Simulation summary

r2SCAN+rVV10 run on C9H9NNaO7PS [P-1, No. 2] finished: first-neighbor distance r(O–H) = 1.02 Å, first-neighbor distance r(C–H) = 1.08 Å, first-neighbor distance r(C–O) = 1.22 Å, shortest C–C bond length = 1.37 Å, first-neighbor distance r(C–N) = 1.37 Å, first-neighbor distance r(P–H) = 1.40 Å
DFT-r2SCAN run on Cr2LaP2 [I4/mmm, No. 139] finished: first-neighbor distance r(Cr–P) = 2.40 Å, first-neighbor distance r(La–P) = 3.18 Å
DFT-r2SCAN run on Cs4(O2)6Br [Im-3] finished: shortest O–O bond length = 1.26 Å, first-neighbor distance r(Cs–O) = 3.11 Å, first-neighbor distance r(Cs–Br) = 3.98 Å
DFT-r2SCAN run on RhWTa2 [P4/mmm, No. 123] finished: first-neighbor distance r(Ta–W) = 2.76 Å, first-neighbor distance r(Ta–Rh) = 2.78 Å
r2SCAN+rVV10 run on Bi4Au3PdBa2 [P-4m2, No. 115] finished: first-neighbor distance r(Au–Bi) = 2.77 Å, first-neighbor distance r(Pd–Bi) = 2.83 Å, first-neighbor distance r(Ba–Pd) = 3.67 Å
DFT-r2SCAN run on In5Ag3La2 [Cmc2_1, No. 36] finished: first-neighbor distance r(Ag–In) = 2.80 Å, first-neighbor distance r(La–Ag) = 3.25 Å
DFT-r2SCAN run on CeCa2S4 [Pbam, No. 55] finished: first-neighbor distance r(Ce–S) = 2.68 Å, first-neighbor distance r(Ca–S) = 2.86 Å
r2SCAN+rVV10 run on PrBi [Fm-3m] finished: first-neighbor distance r(Pr–Bi) = 3.26 Å
DFT-r2SCAN run on YSrBa2O4 [P2/m, No. 10] finished: first-neighbor distance r(Y–O) = 2.33 Å, first-neighbor distance r(Sr–O) = 2.54 Å, first-neighbor distance r(Ba–O) = 2.71 Å
DFT-r2SCAN run on Sn4Pd15Zr [P4/mmm, No. 123] finished: first-neighbor distance r(Pd–Sn) = 2.80 Å, shortest Pd–Pd bond length = 2.81 Å, first-neighbor distance r(Zr–Pd) = 2.81 Å
DFT-r2SCAN run on MgTiRhIn [F-43m] finished: first-neighbor distance r(Mg–In) = 2.78 Å, first-neighbor distance r(Mg–Ti) = 2.78 Å, first-neighbor distance r(Ti–Rh) = 2.78 Å
r2SCAN+U run on WCrF6 [R-3, No. 148] finished: first-neighbor distance r(Cr–F) = 1.91 Å, first-neighbor distance r(W–F) = 2.07 Å